{"compound": "Bi1 Ir2 O6", "space_group": "P-31m, No. 162", "method": "r²SCAN", "Ir-site μ_spin magnitude (incl. SOC) [μ_B]": 0.42}
{"compound": "Bi1 Sb1 Sr2 Zn1", "space_group": "Cmc2_1, No. 36", "method": "r2SCAN+rVV10", "Bi quadrupolar coupling constant CQ (absolute value) [MHz]": 397, "position of the highest-frequency peak in the bismuth NQR spectrum [MHz]": 64.4, "antimony electric field gradient (Vzz) [×10²¹ V/m²]": 18.8, "EFG asymmetry (Sb)": 1, "Sb quadrupolar coupling constant CQ (absolute value) [MHz]": 247, "position of the highest-frequency peak in the antimony NQR spectrum [MHz]": 65.4}
{"compound": "Mn2FeIr2CoAlGa", "space_group": "P-4m2", "system": "2 + 2 superlattice", "method": "HISS", "remark": "doubtful: the cell's symmetry or starting geometry may have kept it from a lower structure", "DOS within ~0.4 eV of EF [states/eV per atom]": 0.298, "spin polarisation of the electronic states near the Fermi level [%]": -15.69}
{"compound": "F6 Na2 Te1", "space_group": "P-31m, No. 162", "method": "r²SCAN", "E_hull [meV per atom]": 64, "energy of cohesion [eV atom⁻¹]": 3.63, "crystallographic density Dx [g/cm³]": 3.69, "formation energy E_f calculated with spin–orbit coupling (SOC) [eV atom⁻¹]": -2.541}
{"compound": "HoBi", "space_group": "Fm-3m", "method": "HSE", "σ/τ (undoped, 300 K) [×10¹⁸ per Ω m s]": 120, "σ/τ (undoped, 600 K) [×10¹⁸ per Ω m s]": 120, "σ/τ (undoped, 900 K) [×10¹⁸ per Ω m s]": 120}
{"compound": "Fe6 Ga6 Sc1", "space_group": "Immm, No. 71", "method": "r²SCAN", "max. atomic moment [μ_B]": 2.43, "saturation magnetization [T]": 0.84, "magnitude of the spin polarisation P at the Fermi energy [%]": 53, "ferromagnetic stabilization energy relative to the lowest competing magnetic order [meV per magnetic atom]": 7}
{"compound": "cobalt aluminate", "space_group": "P3m1, No. 156", "method": "r2SCAN+U", "hole effective mass in the ab plane [m0]": 6.3}
{"compound": "amorphous Si52Al25Zr23 oxide", "method": "r2SCAN+rVV10", "remark": "a learned potential made the glass", "specific heat capacity in the harmonic approximation at 500 K [J/g·K]": 0.809, "specific heat capacity in the harmonic approximation at 600 K [J/g·K]": 0.855}
{"compound": "Mg2 Mn1 Se3", "space_group": "Imm2, No. 44", "method": "r2SCAN+rVV10", "magnetization M [μB/atom]": 0.00}
{"compound": "B1 K2 Li1 O3", "space_group": "C2, No. 5", "measured": "density 2.42 g/cm³ (single crystal, directly measured density)", "method": "r²SCAN", "E_hull [meV per atom]": 0.0, "energy of cohesion [eV atom⁻¹]": 4.80, "crystallographic density Dx [g/cm³]": 2.53}
{"compound": "ordered Hf0.5Zr0.5O", "space_group": "P321, No. 150", "method": "SCAN+rVV10", "average volume per atom [Å³ per atom]": 12.4}
{"compound": "Ag1 Au5 Hg1 In1 Mg4", "space_group": "P2/m, No. 10", "method": "GGA-PBEsol", "formation energy per atom [eV atom⁻¹]": -0.41}
{"compound": "hexagonal Zr(10-10)/monoclinic Ni3Sn4(100) stack", "method": "r2SCAN+rVV10", "closest atomic contact across the interface [Å]": 2.49}
{"compound": "Fe1 Mn2 O24 P6 Ti3", "space_group": "R3, No. 146", "method": "r2SCAN+U", "E_hull [meV per atom]": 13, "crystallographic density Dx [g/cm³]": 3.27}
{"compound": "TiCoSi", "space_group": "Pnma", "method": "r²SCAN", "magnetization M [μB/atom]": 0.28}
{"compound": "KCuF3", "space_group": "P4/mbm", "method": "r²SCAN", "pressure derivative of the band gap [meV/GPa]": -62.4, "calculated V(dE_g/dV) [eV]": 3.77, "calculated V(∂Eg^dir/∂V) [eV]": 3.77, "logarithmic derivative of the magnetic moment with respect to volume": 0.09, "bulk modulus of elasticity [GPa]": 60.4}
{"compound": "Ba1 Eu1 O2 Se2 Zn2", "space_group": "P3m1, No. 156", "method": "r²SCAN", "magnetic moment at the Eu site [μ_B]": 6.66}
{"compound": "Ga2 O6 Ti7", "space_group": "C2/m, No. 12", "system": "at 300 K", "method": "r²SCAN", "percentage ratio of third-order to harmonic forces under classical thermal sampling": 16, "percent of heat-carrying phonon scattering due to four-phonon processes": 4, "off-diagonal contribution to lattice thermal conductivity in percent": 2}
{"compound": "Al1 Cu1 Ga1 Nb1", "space_group": "Pmmm, No. 47", "method": "r²SCAN", "imaginary dielectric function ε2 (interband only) at 3 eV": 16, "imaginary dielectric function ε2 (interband only) at 5 eV": 12}
{"compound": "amorphous Zr75Ti18Si7 (at.%)", "method": "r²SCAN", "remark": "a learned potential made the glass", "dens. [g/cm³]": 6.098, "average number of nearest neighbors per atom": 12.097, "average bond length d_avg [Å]": 3.120, "ΔE_form [eV atom⁻¹]": -0.014}
{"compound": "Mg1 Sn1 Yb1", "space_group": "P-62m, No. 189", "system": "Sn-119 Mossbauer data", "method": "r²SCAN", "site-averaged isomer shift δIS (CaSnO3 or SnO2 reference) [mm/s]": 1.78}
{"compound": "C21H40N8O11", "space_group": "P1, No. 1", "method": "r2SCAN+rVV10 shifted to the HSE06 gap", "threshold energy for direct absorption of 1 per micrometer [eV]": 5.95, "calculated onset–gap separation (E_onset − E_gap) [eV]": 0.01, "threshold energy for direct absorption of 10 per micrometer [eV]": 6.00, "α_dir(589 nm) [per μm]": 0.00, "ideal solar conversion efficiency of a 0.5 micron thick PV cell without phonon-assisted absorption [%]": 0.0}
{"compound": "Au3 Ga4 In1 Sr2", "space_group": "P-4m2, No. 115", "method": "r²SCAN", "ε′(633 nm)": -4.0, "ε2 at 633 nm": 21}
{"compound": "Al1 Fe2", "space_group": "I4/mcm, No. 140", "method": "SevenNet-l3i5 (machine-learned potential)", "lowest Γ-point phonon frequency excluding acoustic modes (imaginary reported as negative) [1/cm]": -129.1}
{"compound": "ZrCuIn", "space_group": "Cmcm", "method": "r²SCAN", "free-carrier plasma energy without interband screening [eV]": 3.36, "minimum unscreened plasma energy over polarizations [eV]": 2.95, "energy of the lowest plasmon mode [eV]": 13.70, "solar-weighted absorptance of an optically thick sample [%]": 48, "light transmittance τv of a 10 nm layer [%]": 24, "width of the hyperbolic region [eV]": 0.00}
{"compound": "Ca1 Cs1 F1 H2", "space_group": "P4/mmm, No. 123", "method": "r²SCAN", "formation energy per atom [eV atom⁻¹]": -1.59}
{"compound": "C8H8HoNO9", "space_group": "P-1, No. 2", "method": "r2SCAN+rVV10 shifted to the HSE06 gap", "n (λ = 589 nm, E at 15° to a)": 1.53, "n (λ = 589 nm, E at 53° to b)": 1.84, "principal refractive index at 589 nm (axis inclined 33° to c)": 1.87}
{"compound": "ordered AgTe0.5S0.5", "space_group": "Cmc2_1, No. 36", "method": "r2SCAN with spin–orbit coupling", "remark": "The undoped crystal's own electrons and holes change the coefficient by 10 μV/K or more up to 10²⁰ per cm³ at 300 K, up to 10²⁰ at 600 K and up to 10²¹ at 900 K, and the second set's often at heavier doping and lower temperature too. Those values, of which some even have their sign reversed, hang on the overlap, and on giving electrons and holes the same relaxation time. r2SCAN can close a real gap. HSE06 gives these bands no gap", "S (undoped, 300 K) [μV/K]": -17, "S (undoped, 600 K) [μV/K]": -30, "S (undoped, 900 K) [μV/K]": -37}
{"compound": "Ag1 Co1 Zr4", "space_group": "P4/mcc, No. 124", "method": "r²SCAN", "⟨ε2^inter⟩ (800–2500 nm)": 58}
{"compound": "kesterite Cu2BeSnSe4", "system": "hole carriers", "method": "HSE06 with spin–orbit coupling", "peak thermoelectric power factor per relaxation time at 300 K [×10¹⁰ W/(m K² s)]": 12, "peak thermoelectric power factor per relaxation time at 600 K [×10¹⁰ W/(m K² s)]": 38, "peak thermoelectric power factor per relaxation time at 900 K [×10¹⁰ W/(m K² s)]": 65}
{"compound": "La1 Pd2 Sn1", "space_group": "P6_3/mmc, No. 194", "method": "r²SCAN", "Pd quadrupolar coupling constant CQ (absolute value) [MHz]": 137, "position of the highest-frequency peak in the palladium NQR spectrum [MHz]": 41.1, "tin electric field gradient (Vzz) [×10²¹ V/m²]": 10.1, "EFG asymmetry (Sn)": 0.00}
{"compound": "Al1 As1 B3 Sb3", "space_group": "P3m1, No. 156", "method": "HSE", "remark": "without LO-TO splitting", "highest phonon wavenumber at q = 0 (without LO–TO splitting) [1/cm]": 643}